DFT results

Q: What does r2SCAN+U+rVV10 give for TlVI4 [P-1]?
A: The mean Bader charge (Tl) is 0.59 e, the mean Bader charge (V) is 1.41 e and the mean Bader charge (I) is -0.50 e.

Task: estimate the HSE06 with spin–orbit coupling result for holes in GaNbO4 [P2/c].
Answer: Seebeck coefficient at 300 K (doping 1e+18 per cm³) 738 μV/K, Seebeck coefficient at 300 K (doping 1e+19 per cm³) 540 μV/K, Seebeck coefficient at 300 K (doping 1e+20 per cm³) 344 μV/K and Seebeck coefficient at 300 K (doping 1e+21 per cm³) 164 μV/K

Q: What does r²SCAN give for YPd7Sb2 [I4/mmm]?
A: The resistivity times mean free path along worst axis is 19.0 ×10⁻¹⁶ Ω m².

Task: estimate the r²SCAN result for SrCaPt4 [F-43m].
Answer: permittivity at 633 nm (ε1) -7.5 and permittivity at 633 nm (ε2) 17

Q: What does PBEsol+SOC give for Ni4Ag4Ge [I4/mmm]?
A: The density of states within about 0.2 eV of the Fermi level is 0.951 states/eV per atom, the largest spin moment on one atom is 0.187 μB and the largest orbital moment on one atom, in size is 0.021 μB.

Task: estimate the r2SCAN+U result for Ba3Mn2ZrO9 [P63/mmc] (at 600 K).
Answer: median free path (heat carriers) 22 nm, median speed (heat carriers) 3.1 km/s and median lifetime (heat carriers) 6.3 ps

Q: What does r2SCAN0 give for Mg2WO5 [Cmcm]?
A: The calculated band gap is 4.92 eV.

Q: What does HSE06 with spin–orbit coupling give for the In0.0625Ga0.9375P–AlP0.9375Sb0.0625 heterointerface on AlP(001)?
A: The electron barrier from the first layer into the second is -0.605 eV, the hole barrier from the first layer into the second is 0.200 eV, the calculated first layer's gap is 2.208 eV and the calculated second layer's gap is 1.803 eV.

Q: What does GW (G₀W₀@r2SCAN) give for BaZnTe2O7 [Ama2]?
A: The calculated band gap is 4.14 eV.

Q: What does DFT-LDA give for tin ditelluride [P42/nmc] (remark: doubtful: it relaxed to a cell whose proportions differ from the given one's by over 8%)?
A: The volume is 33.8 Å³/atom.

Q: What does HSE06 with spin–orbit coupling give for holes in Sr3AlHO4 [I4/mcm]?
A: The Seebeck coefficient at 600 K (doping 1e+18 per cm³) is 666 μV/K, the Seebeck coefficient at 600 K (doping 1e+19 per cm³) is 469 μV/K, the Seebeck coefficient at 600 K (doping 1e+20 per cm³) is 285 μV/K and the Seebeck coefficient at 600 K (doping 1e+21 per cm³) is 144 μV/K.

Q: What does r²SCAN give for InAg2Sb [R-3m]?
A: The lowest optical phonon at the zone centre (negative if imaginary) is 46.46 cm⁻¹.

Q: What does r²SCAN give for EuMnPO [Pmc21]?
A: The largest spin moment within a sphere is 6.37 μB and the best other order less best altermagnet is -20 meV per magnetic atom.

Task: estimate the r²SCAN result for SrMn2As2 [I4/mmm].
Answer: mean on site force constant (Sr) 40 N/m, mean on site force constant (Mn) 112 N/m and mean on site force constant (As) 115 N/m

Q: What does r2SCAN with spin–orbit coupling give for BaMn2F6 [P-31m]?
A: The magnetic anisotropy constant is -0.15 MJ/m³, the magnetic anisotropy energy is -0.068 meV per magnetic atom and the spin magnetisation is 0.77 T.

Q: What does r2SCAN+rVV10 give for W3MoSe4S4 [P-6m2]?
A: The bulk modulus is 56 GPa.